Calculated properties

PBE+D3(BJ) predicts that InTe (C2/m) has a volume of the unit cell (Z = 4) of 241.9 Å³. DFT (r2SCAN) gives Li₃Ti₃Mo₄Si₄N₁₆ (P3m1, No. 156) a volume of the unit cell (Z = 1) of 300.9 Å³. vdW-DF3-opt1 predicts that InSbSe₂ (R-3m, No. 166) has a volume of the unit cell (hexagonal axes) of 318.4 Å³, a number of atoms in the cell of 12 and a volume per atom of 26.54 Å³. DFT-PBEsol gives Lu6In2O (Fm-3m) a volume of the unit cell of 805.0 Å³ and a number of atoms in the cell of 36. DFT-PBE predicts that AuIn₄ (Ccce, No. 68) has a volume of the unit cell of 520.9 Å³ and a number of formula units Z of 4. DFT-PBEsol gives AuPt₂Zn (P4/mmm, No. 123) a volume of the unit cell (Z = 1) of 60.28 Å³. DFT (r2SCAN) gives TlAgTiTe₃ (P2₁/m, No. 11) a volume of the unit cell of 346.6 Å³, a number of formula units Z of 2 and a volume per atom of 28.88 Å³. DFT (r2SCAN) gives Zr₂NiGeSi (C2/m, No. 12) a volume of the unit cell of 327.8 Å³ and a number of formula units Z of 4. PET-OMat-S (machine-learned potential) gives Ti₄Fe₃Ir (P4/mmm, No. 123) a volume of the unit cell of 107.9 Å³ and a number of atoms in the cell of 8. DFT (r2SCAN) predicts that FePd₂PtNi₄ (Pm, No. 6) has a volume of the unit cell of 302.0 Å³ and a number of formula units Z of 3. DFT-PBEsol gives K₂CP₂ (I4/mmm, No. 139) a volume of the unit cell (10 atoms) of 367.8 Å³ and a volume per atom of 36.78 Å³. r2SCAN+rVV10 predicts that Mn₅P₂Se₂ (P6₃mc, No. 186) has a volume of the unit cell (Z = 2) of 317.2 Å³. DFT (r2SCAN) predicts that Ru₂AlSn (Fm-3m, No. 225) has a volume of the unit cell (16 atoms) of 236.8 Å³. DFT-PBE gives Li₃Pb (Fm-3m, No. 225) a volume of the unit cell of 300.5 Å³, a number of formula units Z of 4 and a volume per atom of 18.78 Å³. DFT-PBEsol predicts that TiAg₂Ga (P4/mmm, No. 123) has a volume of the unit cell of 65.72 Å³, a number of atoms in the cell of 4 and a volume per atom of 16.43 Å³. DFT (r2SCAN) gives YN (Cmmm) a volume of the unit cell of 194.0 Å³ and a number of formula units Z of 6. DFT (r2SCAN) gives HfGe (Fm-3m, No. 225) a volume of the unit cell of 158.3 Å³ and a number of formula units Z of 4. DFT (r2SCAN) gives Tb₁₁In₆Ge₄ (I4/mmm, No. 139) a volume of the unit cell (Z = 4) of 2166 Å³. DFT (r2SCAN) predicts that aluminum tetraoxycarbide (Cmc2₁, No. 36) has a volume of the unit cell of 445.7 Å³, a number of formula units Z of 4 and a volume per atom of 12.38 Å³. DFT (LDA) gives VSn₂Se₆ (R-3, No. 148) (remark: not the ground state; doubtful) a volume of the unit cell (hexagonal axes) of 605.2 Å³, a number of formula units Z of 3 and a volume per atom of 22.41 Å³. PET-OMAD-S (machine-learned potential) predicts that CdPbSn₂Te₄ (P2/m, No. 10) has a volume of the unit cell (Z = 1) of 244.6 Å³. MACE-MPA-0 (machine-learned potential) predicts that Au (Im-3m) has a volume of the unit cell of 36.42 Å³ and a number of atoms in the cell of 2. DFT-PBEsol predicts that Y2Sc3N5 (Immm) has a volume of the unit cell of 249.0 Å³ and a number of atoms in the cell of 20. DFT (r2SCAN) predicts that CsNa₂TlCl₄ (P2/m, No. 10) has a volume of the unit cell (Z = 1) of 233.1 Å³ and a volume per atom of 29.14 Å³. DFT (r2SCAN) predicts that Sc₃RhO (Cmcm, No. 63) has a volume of the unit cell (Z = 4) of 321.4 Å³. DFT (r2SCAN) predicts that NiPdZn₂ (P4/mmm, No. 123) has a volume of the unit cell (4 atoms) of 51.32 Å³. DFT (r2SCAN) gives cubic perovskite barium zirconate a volume of the unit cell of 74.41 Å³ and a number of atoms in the cell of 5. DFT-PBEsol gives SbInF₆ (R-3, No. 148) a volume of the unit cell (hexagonal axes, Z = 3) of 413.1 Å³. DFT (r2SCAN) gives Cu₂MnCl₄ (Cmmm, No. 65) a volume of the unit cell of 284.2 Å³ and a number of atoms in the cell of 14. PET-MAD-S 1.6 (machine-learned potential) predicts that MgBeSi₂As₄ (I-4, No. 82) has a volume of the unit cell (16 atoms) of 339.0 Å³. DFT (r2SCAN) gives Ni3CdGaGe (P-6m2) a volume of the unit cell (Z = 1) of 87.96 Å³. rev-vdW-DF2 gives Pt (Fm-3m) a volume of the unit cell (4 atoms) of 61.64 Å³.